First-principles data

iron trichloride (FeCl3) in Imm2, orthorhombic / HSE06+D3 / unit cell volume (8 atoms) 212.4 Å³
As4 La2 Ni3 Pd1 in P-4m2, tetragonal / MACE-MPA-0 (machine-learned potential) / unit cell volume 179.3 Å³ / number of atoms in the cell 10 / volume per atom 17.93 Å³
CaFe2Al3 in P4/mmm / GGA-PBEsol (remark: doubtful: it relaxed to a cell whose proportions differ from the given one's by over 8%) / unit cell volume (6 atoms) 89.19 Å³ / volume per atom 14.87 Å³
Cl3 Cs1 Zn1 in Pm-3m, cubic / PBEsol+D3 / unit cell volume (Z = 1) 120.5 Å³
IrFe2Ni in P3m1 / GGA-PBE / unit cell volume 100.0 Å³ / number of formula units Z 2
L21 TaNi2Al / r²SCAN / unit cell volume 209.1 Å³ / number of formula units Z 4
Hf1 O4 W1 in Imm2, orthorhombic / GGA-PBEsol / unit cell volume (Z = 2) 235.3 Å³
Ag2 K1 S4 Sb1 in I222, orthorhombic / r2SCAN+rVV10 / unit cell volume 394.6 Å³ / number of formula units Z 2 / volume per atom 24.66 Å³
strontium acetylide-II in C2/c, monoclinic / r²SCAN / unit cell volume (Z = 4) 231.0 Å³
O10 Sr4 Ti3 in I4/mmm, tetragonal / PET-MAD-S 1.6+D3(BJ) (machine-learned potential) / unit cell volume 425.0 Å³ / number of atoms in the cell 34
Ru2NbVN4 in Cm / GGA-PBE / unit cell volume (Z = 2) 160.4 Å³ / volume per atom 10.02 Å³
Nb2 Re1 S8 V1 in Imm2, orthorhombic / r2SCAN+D3(BJ) / unit cell volume (24 atoms) 438.8 Å³ / volume per atom 18.28 Å³
RbAgSe in Cmcm / r²SCAN / unit cell volume 389.6 Å³ / number of formula units Z 4
La2Pt2Si3Ge in Amm2 / GGA-PBEsol / unit cell volume (16 atoms) 312.3 Å³
Hf2 S8 Sn1 W1 in C2/m, monoclinic / GGA-PBE / unit cell volume (Z = 2) 558.6 Å³
Na2TaN2 in P-3m1 / r²SCAN / unit cell volume (5 atoms) 75.80 Å³
CdZnO2 in R3m / r²SCAN / unit cell volume (hexagonal axes, 24 atoms) 333.3 Å³ / volume per atom 13.89 Å³
C1 F1 Nd1 in C2/m, monoclinic / rev-vdW-DF2 / unit cell volume (Z = 4) 185.4 Å³
C4 Ta1 Ti7 in R3m, rhombohedral / MACE-MPA-0 (machine-learned potential) / unit cell volume (hexagonal axes) 480.4 Å³ / number of formula units Z 3
NbAsO4 in P21/c / r²SCAN / unit cell volume (24 atoms) 327.4 Å³
Pt2 Zn1 in P63/mmc, hexagonal / HSE / unit cell volume (6 atoms) 88.75 Å³
S1 Te5 Zn6 in P3m1, trigonal / r²SCAN / unit cell volume 324.4 Å³ / number of atoms in the cell 12 / volume per atom 27.04 Å³
Ag3 Nb4 in P6/mmm, hexagonal / GGA-PBEsol / unit cell volume (Z = 1) 120.8 Å³
La2 Ni1 O6 Si1 in P4/mmm, tetragonal / MACE-MPA-0 (machine-learned potential) (remark: not the ground state) / unit cell volume 113.6 Å³ / number of formula units Z 1